When beta-HfNBr is calculated with r2SCAN+rVV10, the shear modulus is 27 GPa and the Young's modulus is 70 GPa.

When orthorhombic intermetallic Li₃Co₄Ni₃Ga₈ in Cmmm is calculated with DFT-PBEsol, the shear modulus is 60 GPa and the Young's modulus is 155 GPa.